Calculated properties

At the the RPA on a reaction (on r2SCAN's orbitals) level, orthorhombic MgSiN2 (Pna21) shows an exothermicity of O2 uptake (RPA) of 7.31 eV per molecule.